Within r2SCAN, Ga2 Mg4 N1 [I4₁/amd, no. 141] is found to have a shear modulus of elasticity of 62.1 GPa, a Young's modulus of 146 GPa, a Poisson's ratio of 0.17, a ρ_calc of 3.69 g/cm3, a modulus of hydrostatic compression of 73.8 GPa and a universal anisotropy of 0.13.
MnAuSb2 [Pm] was studied in r2SCAN, where its shear modulus of elasticity equals 23.8 GPa, its Young's modulus equals 64.2 GPa, its Poisson's ratio equals 0.35, its ρ_calc equals 9.36 g/cm3, its modulus of hydrostatic compression equals 71.0 GPa and its universal anisotropy equals 2.1.
Within r2SCAN, Al2 Ir2 Sr1 [P4/nmm, no. 129] is found to have a shear modulus of elasticity of 46.5 GPa, a Young's modulus of 124 GPa, a Poisson's ratio of 0.33, a ρ_calc of 9.22 g/cm3, a modulus of hydrostatic compression of 119 GPa and a universal anisotropy of 0.13.
Within r2SCAN, F7 K1 Sc2 [Cmmm, no. 65] is found to have a shear modulus of elasticity of 38.1 GPa, a Young's modulus of 99.0 GPa, a Poisson's ratio of 0.30, a ρ_calc of 3.11 g/cm3, a modulus of hydrostatic compression of 80.5 GPa and a universal anisotropy of 2.2.
Within r2SCAN, Cu1 La2 O6 Pt1 [C2/m, no. 12] is found to have a shear modulus of elasticity of 35.4 GPa, a Young's modulus of 98.7 GPa, a Poisson's ratio of 0.39, a ρ_calc of 8.33 g/cm3, a modulus of hydrostatic compression of 141 GPa and a universal anisotropy of 3.2.
Within r2SCAN, Ru1 Sb1 Te1 [P2₁, no. 4] is found to have a shear modulus of elasticity of 79.6 GPa, a Young's modulus of 194 GPa, a Poisson's ratio of 0.22, a ρ_calc of 8.67 g/cm3, a modulus of hydrostatic compression of 116 GPa and a universal anisotropy of 0.37. Experiment gives Ru1 Sb1 Te1 (arsenopyrite type, P21/c) a density of 8.87 g/cm³ (298 K, X-ray density).
Within r2SCAN, Ca4 O5 Zn1 [C2/m, no. 12] is found to have a shear modulus of elasticity of 63 GPa and a Young's modulus of 162 GPa.
Within r2SCAN+rVV10, C₁₆H₂₆Cl₄N₂O₈Pt [P1̄, no. 2] is found to have a shear modulus of elasticity of 7.4 GPa, a Young's modulus of 19.5 GPa, a Poisson's ratio of 0.32, a ρ_calc of 2.17 g/cm3, a modulus of hydrostatic compression of 17.1 GPa and a universal anisotropy of 2.2.
O5 S2 Sc2 Ti2 [I4/mmm, no. 139] was studied in r2SCAN, where its shear modulus of elasticity equals 66.1 GPa, its Young's modulus equals 174 GPa, its Poisson's ratio equals 0.31, its ρ_calc equals 3.64 g/cm3, its modulus of hydrostatic compression equals 156 GPa and its universal anisotropy equals 0.51.
Within r2SCAN+rVV10, Au1 F6 Pd2 [C2/m, no. 12] is found to have a shear modulus of elasticity of 10.5 GPa, a Young's modulus of 28.4 GPa, a Poisson's ratio of 0.35, a ρ_calc of 6.32 g/cm3, a modulus of hydrostatic compression of 29.5 GPa and a universal anisotropy of 4.3.
Co1 Cu1 O3 [R3̄, no. 148] was studied in r2SCAN+U, where its shear modulus of elasticity equals 122 GPa, its Young's modulus equals 310 GPa, its Poisson's ratio equals 0.27, its ρ_calc equals 6.31 g/cm3, its modulus of hydrostatic compression equals 227 GPa and its universal anisotropy equals 0.09.
F3 Ga2 O9 P3 [P6₃/m, no. 176] was studied in r2SCAN, where its shear modulus of elasticity equals 30.7 GPa, its Young's modulus equals 71.0 GPa, its Poisson's ratio equals 0.16, its ρ_calc equals 3.37 g/cm3, its modulus of hydrostatic compression equals 29.9 GPa and its universal anisotropy equals 1.2.
Ba3 In2 O9 Te1 [Immm, no. 71] was studied in r2SCAN, where its shear modulus of elasticity equals 75.5 GPa, its Young's modulus equals 191 GPa, its Poisson's ratio equals 0.26, its ρ_calc equals 6.96 g/cm3, its modulus of hydrostatic compression equals 134 GPa and its universal anisotropy equals 0.01.
Ag1 Bi2 F1 Se3 [P2₁/m, no. 11] was studied in r2SCAN, where its shear modulus of elasticity equals 15.6 GPa, its Young's modulus equals 43.0 GPa, its Poisson's ratio equals 0.38, its ρ_calc equals 7.51 g/cm3, its modulus of hydrostatic compression equals 58.2 GPa and its universal anisotropy equals 0.44.
Within r2SCAN, YPdSi [Pmmn] is found to have a shear modulus of elasticity of 58.2 GPa, a Young's modulus of 150 GPa, a Poisson's ratio of 0.29, a ρ_calc of 6.60 g/cm3, a modulus of hydrostatic compression of 117 GPa and a universal anisotropy of 0.19.
La8 P3 Pt1 Te4 [R3̄m, no. 166] was studied in r2SCAN+rVV10, where its shear modulus of elasticity equals 35.3 GPa, its Young's modulus equals 89.9 GPa, its Poisson's ratio equals 0.27, its ρ_calc equals 6.46 g/cm3, its modulus of hydrostatic compression equals 65.7 GPa and its universal anisotropy equals 1.1.
Within r2SCAN, MnPtZn2 [I4/mmm] is found to have a shear modulus of elasticity of 61.3 GPa, a Young's modulus of 161 GPa, a Poisson's ratio of 0.32, a ρ_calc of 11.1 g/cm3, a modulus of hydrostatic compression of 145 GPa and a universal anisotropy of 0.99.
Within r2SCAN+U, La4Zn3O9 [Pnma] is found to have a shear modulus of elasticity of 50 GPa and a Young's modulus of 130 GPa.
P4 V1 W1 [Cm, no. 8] was studied in r2SCAN, where its shear modulus of elasticity equals 126 GPa, its Young's modulus equals 304 GPa, its Poisson's ratio equals 0.20, its ρ_calc equals 6.97 g/cm3, its modulus of hydrostatic compression equals 169 GPa and its universal anisotropy equals 0.21.
Within r2SCAN, B2 Ir1 Ni1 Sr1 [I4̄m2, no. 119] is found to have a shear modulus of elasticity of 71.3 GPa, a Young's modulus of 174 GPa, a Poisson's ratio of 0.22, a ρ_calc of 8.02 g/cm3, a modulus of hydrostatic compression of 98.2 GPa and a universal anisotropy of 0.86.
Within r2SCAN, Hf3 N1 Zr1 [Cm, no. 8] is found to have a shear modulus of elasticity of 70.9 GPa, a Young's modulus of 181 GPa, a Poisson's ratio of 0.28, a ρ_calc of 11.3 g/cm3, a modulus of hydrostatic compression of 137 GPa and a universal anisotropy of 0.29.
Within r2SCAN+U, layered perovskite K₂MnF₄ is found to have a shear modulus of elasticity of 21.8 GPa, a Young's modulus of 57.0 GPa, a Poisson's ratio of 0.30, a ρ_calc of 3.02 g/cm3, a modulus of hydrostatic compression of 48.6 GPa and a universal anisotropy of 0.51. In the lab, it shows a density of 3 g/cm³ (K2NiF4 type, pycnometry).
Within r2SCAN, In3 Rh1 Sc3 Sn2 [P6̄2m, no. 189] is found to have a shear modulus of elasticity of 44.3 GPa, a Young's modulus of 113 GPa, a Poisson's ratio of 0.27, a ρ_calc of 6.90 g/cm3, a modulus of hydrostatic compression of 81.8 GPa and a universal anisotropy of 0.12.
Al3 Nb12 Ta1 [Pmmm, no. 47] was studied in r2SCAN, where its shear modulus of elasticity equals 58.9 GPa, its Young's modulus equals 158 GPa, its Poisson's ratio equals 0.34, its ρ_calc equals 8.10 g/cm3, its modulus of hydrostatic compression equals 170 GPa and its universal anisotropy equals 0.25.